Within GFN1-xTB (tight binding), Ge3PbC4 (space group Pm) (remark: without LO-TO splitting) is found to have a highest Γ-point phonon frequency of 1156 1/cm.
Within DFT-PBEsol, Co$_{2}$FeSi (space group Fm-3m, No. 225) (+0.75% biaxial strain in the (001) plane) (remark: without LO-TO splitting) is found to have a highest Γ-point phonon frequency of 327 1/cm.
Within r2SCAN+rVV10, AlLa$_{3}$S$_{6}$ (space group Cmc2$_{1}$, No. 36) (remark: without LO-TO splitting) is found to have a highest Γ-point phonon frequency of 448 1/cm.
Within PET-OMAD-S+D3(BJ) (machine-learned potential), C$_{17}$H$_{22}$B$_{10}$ (space group P-1, No. 2) (at 1.5 GPa) (remark: without LO-TO splitting) is found to have a highest Γ-point phonon frequency of 3142 1/cm.
Within DFT-r2SCAN, GeNV$_{3}$ (space group Cmcm, No. 63) (remark: has imaginary modes; without LO-TO splitting) is found to have a highest Γ-point phonon frequency of 667 1/cm.
GaInO$_{6}$Sc$_{2}$ (space group P-3m1, No. 164) (-1% uniaxial strain along [0001]) was studied in DFT-PBEsol (remark: without LO-TO splitting), where its highest Γ-point phonon frequency equals 647 1/cm.
Br$_{6}$LaRbSn (space group P312, No. 149) (+1% biaxial strain in the (11-20) plane) was studied in DFT-PBEsol (remark: without LO-TO splitting), where its highest Γ-point phonon frequency equals 166 1/cm.
Within DFT-PBEsol, CuIrMgSc (space group F-43m, No. 216) (remark: without LO-TO splitting) is found to have a highest Γ-point phonon frequency of 303 1/cm.
K2P3 (space group Fddd) was studied in r2SCAN+rVV10 (remark: without LO-TO splitting), where its highest Γ-point phonon frequency equals 517 1/cm.
beta-tungstic oxide (space group Pbcn, No. 60) (at 12 GPa) was studied in DFT-PBEsol (remark: without LO-TO splitting), where its highest Γ-point phonon frequency equals 1081 1/cm.
Within DFT-r2SCAN, Ag$_{3}$GeP$_{7}$ (space group P2$_{1}$/m, No. 11) (remark: without LO-TO splitting) is found to have a highest Γ-point phonon frequency of 474 1/cm.
AlGa$_{5}$N$_{6}$ (space group C222, No. 21) was studied in DFT-PBEsol (remark: without LO-TO splitting), where its highest Γ-point phonon frequency equals 719 1/cm.